Simulation summary

Te vacancy in As2TeSe2 (C2/m) was studied in r2SCAN+rVV10 with HSE06 band edges (remark: further charges may be stable; The perfect crystal gains by a distortion that a defect or a carrier set off in another calculation, so it is probably unstable at 0 K, and these numbers are for the undistorted form; From another starting structure this defect rearranged the whole cell, so a lower form exists, its energies are upper limits, and its levels may be wrong), where its zero phonon line (hole capture at charge +1) equals 0.63 eV, its relaxation energy (hole capture at charge +1) equals 0.65 eV, its mean phonon energy (hole capture at charge +1) equals 6 meV, its lower bound on the Huang Rhys factor (hole capture at charge +1) equals 114.4 and its classical barrier to nonradiative capture (hole capture at charge +1) equals 0.00 eV. Within r2SCAN with HSE06 band edges, N vacancy in Hf2ON2 (P1) (site 1a at 0.98 0.2 0.92) (remark: further charges may be stable) is found to have a zero phonon line (hole capture at charge +1) of 1.86 eV, a relaxation energy (hole capture at charge +1) of 0.65 eV, a mean phonon energy (hole capture at charge +1) of 49 meV and an emission peak if radiative (hole capture at charge +1) of 1.21 eV. C on N's site in ZnGa3ON3 (P1) (site 1a at 0.49 0.5 0.19) was studied in r2SCAN with HSE06 band edges, where its zero phonon line (electron capture at charge 0) equals 1.61 eV, its relaxation energy (electron capture at charge 0) equals 0.26 eV, its mean phonon energy (electron capture at charge 0) equals 66 meV, its lower bound on the Huang Rhys factor (electron capture at charge 0) equals 4.0, its classical barrier to nonradiative capture (electron capture at charge 0) equals 1.73 eV and its emission peak if radiative (electron capture at charge 0) equals 1.34 eV. Within r2SCAN+rVV10 with HSE06 band edges, the point defect F_Te in SiAsTe₃ (R-3) (remark: further charges may be stable) is found to have a zero phonon line (hole capture at charge 0) of 0.80 eV, a relaxation energy (hole capture at charge 0) of 0.46 eV, a mean phonon energy (hole capture at charge 0) of 14 meV, a lower bound on the Huang Rhys factor (hole capture at charge 0) of 32.7 and a classical barrier to nonradiative capture (hole capture at charge 0) of 0.06 eV. Within r2SCAN with HSE06 band edges, the point defect F_O in ZnSeO₃ (Pnma) (site 8d at 0.19 0.08 0.37) is found to have a zero phonon line (electron capture at charge +1) of 2.64 eV, a relaxation energy (electron capture at charge +1) of 1.71 eV, a mean phonon energy (electron capture at charge +1) of 44 meV, a lower bound on the Huang Rhys factor (electron capture at charge +1) of 38.6, a classical barrier to nonradiative capture (electron capture at charge +1) of 0.12 eV and an emission peak if radiative (electron capture at charge +1) of 0.93 eV. Within r2SCAN with HSE06 band edges, the point defect Ag_Sn in Ag₂SnGeS₄ (Pmn2₁) is found to have a zero phonon line (hole capture at charge -3) of 1.59 eV, a relaxation energy (hole capture at charge -3) of 0.39 eV, a mean phonon energy (hole capture at charge -3) of 25 meV, a lower bound on the Huang Rhys factor (hole capture at charge -3) of 16.0, a classical barrier to nonradiative capture (hole capture at charge -3) of 0.91 eV and an emission peak if radiative (hole capture at charge -3) of 1.20 eV. The point defect As_Ge in α-GeSe was studied in r2SCAN+rVV10 with HSE06 band edges, where its zero phonon line (hole capture at charge -1) equals 0.81 eV. Within r2SCAN with HSE06 band edges, the point defect Cr_Ga in ordered Ga₁.₇₅Al₀.₂₅O₃ (P-1) (site 2i at 0.09 0.09 0.7) is found to have a zero phonon line (electron capture at charge +2) of 3.02 eV, a relaxation energy (electron capture at charge +2) of 0.99 eV, a mean phonon energy (electron capture at charge +2) of 87 meV, a lower bound on the Huang Rhys factor (electron capture at charge +2) of 11.5, a classical barrier to nonradiative capture (electron capture at charge +2) of 1.03 eV and an emission peak if radiative (electron capture at charge +2) of 2.03 eV.